Calculations on La2H2TeSe (P-3m1) with DFT-r2SCAN yield a cell volume V of 128.4 Å³ and a number of formula units Z of 1. Calculations on pyrochlore Ir2Nd2O7 with DFT-r2SCAN yield a cell volume V of 1123 Å³ and a number of formula units Z of 8. Calculations on CrB-type YSi with MACE-MPA-0 (machine-learned potential) yield a cell volume V of 173.7 Å³ and a number of atoms in the cell of 8. With DFT-r2SCAN, we obtain for CsK2Ag3P2 (R-3m) a cell volume V (hexagonal axes, Z = 3) of 664.8 Å³ and a volume per atom of 27.70 Å³. With MACE-MPA-0+D3(BJ) (machine-learned potential), we obtain for monoclinic Sn3Nb2S6Se4 (Cm) a cell volume V (Z = 2) of 685.3 Å³. With DFT-PBEsol, we obtain for monoclinic TlCaSbBr2Cl4 (C2) a cell volume V (18 atoms) of 594.1 Å³ and a volume per atom of 33.00 Å³. With DFT-PBEsol, we obtain for rhombohedral AsSb (R3m) a cell volume V (hexagonal axes, 6 atoms) of 150.3 Å³. Calculations on monoclinic In7ScCu8Se8S8 (C2) with r²SCANh yield a cell volume V (Z = 2) of 1455 Å³ and a volume per atom of 22.74 Å³. Calculations on RuO4 (C2/c) with r²SCAN+D3(BJ) yield a cell volume V (Z = 4) of 295.1 Å³. With DFT-PBE, we obtain for cubic Zn4Se3O (P-43m) a cell volume V (8 atoms) of 162.7 Å³ and a volume per atom of 20.33 Å³. Calculations on hexagonal IrBa3N3 (P63/m) with r²SCAN+rVV10 yield a cell volume V (Z = 2) of 313.7 Å³. With DFT-r2SCAN, we obtain for tetragonal CuGa2 (P4/mmm) a cell volume V of 48.75 Å³ and a number of formula units Z of 1. With DFT (LDA), we obtain for ScAg5As (P4/mmm) a cell volume V of 126.1 Å³, a number of formula units Z of 1 and a volume per atom of 18.01 Å³. With DFT-r2SCAN, we obtain for trigonal CrMgTeO6 (P312) a cell volume V (Z = 1) of 97.28 Å³. With DFT-PBEsol, we obtain for alpha-MgH2 a cell volume V of 60.27 Å³ and a number of atoms in the cell of 6. With SCAN, we obtain for CsCl-type CoAl a cell volume V (2 atoms) of 22.39 Å³ and a volume per atom of 11.20 Å³. Calculations on Sc4Au4SnGe3 (P-43m) with DFT-r2SCAN yield a cell volume V of 249.5 Å³ and a number of atoms in the cell of 12. With r²SCAN+D3(BJ)-ATM, we obtain for monoclinic Ga2ZnTi (C2/m) a cell volume V (8 atoms) of 117.3 Å³. Calculations on tetragonal TlCu2BSe4 (I-4) with SG4 yield a cell volume V (Z = 2) of 328.6 Å³. Calculations on orthorhombic ScGeNO2 (I212121) with DFT-HSE06 yield a cell volume V (Z = 4) of 202.6 Å³. Calculations on triclinic Ga2HgSeTe3 (P1) with PET-OMat-S (machine-learned potential) yield a cell volume V of 225.4 Å³, a number of atoms in the cell of 7 and a volume per atom of 32.20 Å³. Calculations on monoclinic Zr3NaO6 (Cm) with SevenNet-0 (machine-learned potential) yield a cell volume V (20 atoms) of 268.8 Å³ and a volume per atom of 13.44 Å³. Calculations on rhombohedral Mo4Zr (R-3m) with DFT-HSE06 yield a cell volume V (hexagonal axes) of 246.4 Å³, a number of atoms in the cell of 15 and a volume per atom of 16.43 Å³. Calculations on monoclinic Sn3GeO4 (Cm) with rev-vdW-DF2 yield a cell volume V of 274.8 Å³ and a number of formula units Z of 2.